When Ti3B2O (space group Immm) is calculated with PBEsol+DMFT, the electronic specific-heat coefficient γ is 3.666 mJ/(mol K²).
We ran PBEsol+DMFT on Zn4Fe3Ru (space group P4/mmm) (on the lattice of RuFe3Al4) and found that its electronic specific-heat coefficient γ is 169.20 mJ/(mol K²).
When a (001) film of Ti3Zn2O (about 8 Å thick (on the ordered crystal's own axes)) is calculated with PBEsol+DMFT, the electronic specific-heat coefficient γ is 17.676 mJ/(mol K²).
We ran PBEsol+DMFT on ordered Hf0.5Zr1.5MoSi2 (space group Immm) and found that its electronic specific-heat coefficient γ is 3.715 mJ/(mol K²).
As measured, unstrained Ni5Pr (P6/mmm) has a Sommerfeld coefficient of 37.02 mJ/(mol K²) (low-temperature value). We ran PBEsol+DMFT on Ni5Pr (space group P6/mmm) (+0.8% biaxial strain in the (0001) plane) and found that its electronic specific-heat coefficient γ is 36.846 mJ/(mol K²).
When YCuNiP2 (space group I-4m2) (on the lattice of CaCuNiP2) is calculated with PBEsol+DMFT, the electronic specific-heat coefficient γ is 6.145 mJ/(mol K²).
When the Mn2TaHf(110) surface (space group P4/mmm) (6.5 Å film) is calculated with PBEsol+DMFT, the electronic specific-heat coefficient γ is 32.772 mJ/(mol K²).
When PdPt4MgSb (space group P4/mmm) (-1.5% biaxial strain in the (001) plane) is calculated with PBEsol+DMFT, the electronic specific-heat coefficient γ is 5.082 mJ/(mol K²).
When MoRhCo2 (space group P3m1) is calculated with PBEsol+DMFT, the electronic specific-heat coefficient γ is 40.80 mJ/(mol K²).
When TiSn2Te2Se4 (space group C2/m) (-3% biaxial strain in the (001) plane) is calculated with PBEsol+DMFT, the electronic specific-heat coefficient γ is 9.063 mJ/(mol K²).
When TiSc2Mg2 (space group I4/mmm) (+1.5% shear strain between [001] and [110]) is calculated with PBEsol+DMFT, the electronic specific-heat coefficient γ is 11.055 mJ/(mol K²).
We ran PBEsol+DMFT on PtTiGe (space group P21/m) and found that its electronic specific-heat coefficient γ is 6.264 mJ/(mol K²).
We ran PBEsol+DMFT on GdCoPbSi2 (space group Ama2) and found that its electronic specific-heat coefficient γ is 4.735 mJ/(mol K²).
We ran PBEsol+DMFT on CuInNO (space group Pmc21) and found that its electronic specific-heat coefficient γ is 4.656 mJ/(mol K²).
When MoTa4Hf (space group Amm2) is calculated with PBEsol+DMFT, the electronic specific-heat coefficient γ is 20.538 mJ/(mol K²).
We ran PBEsol+DMFT on the (10-10) surface of Sr6RhSb2 (space group P-62m) (7.5 Å film) and found that its electronic specific-heat coefficient γ is 14.184 mJ/(mol K²).
When Ir4Ru3 (space group I4/mmm) (on the lattice of Ni3Ir4) is calculated with PBEsol+DMFT, the electronic specific-heat coefficient γ is 16.492 mJ/(mol K²).
When Co3Ru4Mo (space group Cmm2) (at 1.5 GPa) is calculated with PBEsol+DMFT, the electronic specific-heat coefficient γ is 33.864 mJ/(mol K²).
We ran PBEsol+DMFT on V3Rh3Co2 (space group Immm) (at 4 GPa) and found that its electronic specific-heat coefficient γ is 36.440 mJ/(mol K²).
We ran PBEsol+DMFT on Co2PtCuO4 (space group P2/m) and found that its electronic specific-heat coefficient γ is 11.248 mJ/(mol K²).
When CuIr6Fe (space group P4/mmm) (-2.4% uniaxial strain along [110]) is calculated with PBEsol+DMFT, the electronic specific-heat coefficient γ is 31.296 mJ/(mol K²).
We ran PBEsol+DMFT on NiB4 (space group R-3m) (-0.8% biaxial strain in the (0001) plane) and found that its electronic specific-heat coefficient γ is 1.875 mJ/(mol K²).
When Pt3Ru (space group I4/mmm) is calculated with PBEsol+DMFT, the electronic specific-heat coefficient γ is 13.944 mJ/(mol K²).
When MgTi3N (space group Pm-3m) is calculated with PBEsol+DMFT, the electronic specific-heat coefficient γ is 8.945 mJ/(mol K²).